According to PBE0, a pair made of a Be-for-B substitution and an interstitial H atom in hexagonal boron nitride has a (2-/0) level relative to the valence band maximum of 4.60 eV.
At the r²SCAN with hybrid band edges level, amorphous Si0.7Ba0.3O1.7 on GaN (remark: a learned potential made the glass) shows a valence band offset (barrier for holes from GaN into Si$_{0.7}$Ba$_{0.3}$O$_{1.7}$) of 1.634 eV.